DFT results

formula & symmetry & theory & remark & result \\
\hline
Li2ClBr & P-4m2 & DFT-HSE06 & - & volume of the conventional unit cell 91.09 Å³; number of formula units Z 1; volume per atom 22.77 Å³ \\
TiCrCN & R3m & PET-OMat-S (machine-learned potential) & not the ground state & volume of the conventional unit cell (hexagonal axes, Z = 3) 112.9 Å³ \\
3R-calcium disilicide & R$\bar{3}$m & optB86b-vdW & - & volume of the conventional unit cell (hexagonal axes, Z = 3) 199.3 Å³; volume per atom 22.15 Å³ \\
L11 NiCu & R$\bar{3}$m & DFT (LDA) & - & volume of the conventional unit cell (hexagonal axes, 6 atoms) 62.18 Å³ \\
MgLa2SiO6 & R-3 & PET-OMat-S (machine-learned potential) & - & volume of the conventional unit cell (hexagonal axes) 339.9 Å³; number of atoms in the cell 30; volume per atom 11.33 Å³ \\
ordered GaP$_{0.25}$As$_{0.5}$Sb$_{0.25}$ & Pmm2 & DFT-PBEsol & - & volume of the conventional unit cell 186.9 Å³; number of atoms in the cell 8 \\
AcRhH6 & R-3m & PBEsol+SOC & - & volume of the conventional unit cell (hexagonal axes) 230.3 Å³; number of atoms in the cell 24; volume per atom 9.597 Å³ \\
Zn$_{2}$InPN$_{4}$ & I$\bar{4}$ & DFT-HSE06 & - & volume of the conventional unit cell 185.0 Å³; number of formula units Z 2; volume per atom 11.56 Å³ \\